| Crystal | Symmetry | Case | Theory | Remark | Result |
|---|---|---|---|---|---|
| monoclinic Ba$_6$In$_2$O | P2$_1$/c | neutral N interstitial, 36-atom supercell | HSE06 | - | density of states within about 0.4 eV of the Fermi level 0.818 states/eV per atom |
| rhombohedral BaMn(BO$_3$)$_2$ | R$\bar{3}$ | at a temperature of 300 K | r2SCAN+U | - | lattice thermal conductivity within one 100 nm grain (a) 5.8 W/(m K); lattice thermal conductivity within one 100 nm grain (b) 5.8 W/(m K); lattice thermal conductivity within one 100 nm grain (c) 1.7 W/(m K) |
| Ag (110)/Ag2BaSnSe4 (010), coincidence cell 3 | - | - | r2SCAN+rVV10 with HSE06 band edges | this method failed a lab check: a barrier's change between two metals on one substrate | electron barrier 0.871 eV; hole barrier 0.00178 eV |
| rhombohedral CdSnF$_6$ | R$\bar{3}$ | O substitutional on F | HSE06 | - | transition level above valence band (+1/0) 1.67 eV; transition level below conduction band (+1/0) 4.58 eV; transition level above valence band (0/-1) 4.22 eV; transition level below conduction band (0/-1) 2.04 eV |
| tetragonal TaMoN | P4/nmm | CB electrons | HSE06 + SOC | - | Seebeck coefficient at 900 K (doping 1e+18 per cm³) 9 μV/K; Seebeck coefficient at 900 K (doping 1e+19 per cm³) 9 μV/K; Seebeck coefficient at 900 K (doping 1e+20 per cm³) 9 μV/K; Seebeck coefficient at 900 K (doping 1e+21 per cm³) 13 μV/K |
| tetragonal BaPtSi$_3$ | I4mm | (001) surface plane | r²SCAN | - | surface energy 0.96 J/m² |
| tetragonal ordered Ti$_2$Ga$_{2.5}$Al$_{0.5}$ | P4/m | (121) surface plane | r²SCAN | - | surface energy 1.57 J/m² |
| monoclinic YWN$_3$ | P2$_1$/m | - | r2SCAN + SOC | - | undoped conductivity over relaxation time (best conducting, 900 K) 0.00025 ×10¹⁸ per Ω m s; undoped conductivity over relaxation time (second, 900 K) 0.00016 ×10¹⁸ per Ω m s; undoped conductivity over relaxation time (third, 900 K) 0.00012 ×10¹⁸ per Ω m s |
| orthorhombic Zr$_2$Bi | Cmcm | - | r²SCAN | - | colour CIELAB (L*) 75; colour CIELAB (a*) 1; colour CIELAB (b*) 0.00; colour CIELAB (C*) 1 |
| HfFeIrAl | F-43m | - | r2SCAN + SOC | The undoped crystal's own electrons and holes change the coefficient by 10 μV/K or more up to 10¹⁹ per cm³ at 600 K and up to 10²⁰ at 900 K, and the second set's often at heavier doping and lower temperature too. Those values hang on the gap, and on giving electrons and holes the same relaxation time. HSE06 gives these bands a gap of 1.40 eV | undoped Seebeck coefficient with scattering by density of states (300 K) 730 μV/K; undoped Seebeck coefficient with scattering by density of states (600 K) 369 μV/K; undoped Seebeck coefficient with scattering by density of states (900 K) 247 μV/K |
| rhombohedral GaAl$_4$As$_3$P$_2$ | R3m | - | PBEsol | - | lowest optical phonon at the zone centre (negative if imaginary) 52.60 cm⁻¹; mean lattice thermal conductivity at 300 K 36.91 W/(m K); lattice thermal conductivity across the c axis at 300 K 42.48 W/(m K); mean lattice thermal conductivity at 300 K with a single isotope of each element 37.18 W/(m K) |
| monoclinic Cs$_2$Sc$_2$ZrTe$_6$ | C2/m | - | r2SCAN+rVV10 | - | hole mass (along a) 0.24 m_e; hole mass (along b) 0.26 m_e; hole mass (normal to the ab plane) 13 m_e |
| hexagonal ordered Mg$_7$Ga$_{0.5}$Al$_{0.5}$ | P$\bar{6}$m2 | - | r²SCAN | - | interband ε2 (0.5 eV) 157; interband ε2 (0.75 eV) 149; interband ε2 (1 eV) 66; interband ε2 (1.25 eV) 51; interband ε2 (1.5 eV) 33; interband ε2 (2 eV) 12 |
| tetragonal SrPt$_2$O$_4$ | I4$_1$/a | - | r²SCAN | - | permittivity at 633 nm (ε1) -0.24; permittivity at 633 nm (ε2) 1.0 |
| amorphous Si73Al27 oxynitride with 20% N | - | - | r2SCAN+rVV10 | a learned potential made the glass; this method failed its lab check; its conductivities tend to be low | Allen-Feldman thermal conductivity (100 K) 0.454 W/(m K); Allen-Feldman thermal conductivity (150 K) 0.678 W/(m K); Allen-Feldman thermal conductivity (200 K) 0.841 W/(m K); Allen-Feldman thermal conductivity (250 K) 0.961 W/(m K); Allen-Feldman thermal conductivity (400 K) 1.17 W/(m K); Allen-Feldman thermal conductivity (500 K) 1.25 W/(m K) |
| tetragonal Mg$_4$ZrAg$_5$ | P4/mmm | (110) surface plane, film thickness 6.8 Å | mBEEF | doubtful: it includes the strain energy of another functional's geometry | surface energy 0.99 J/m² |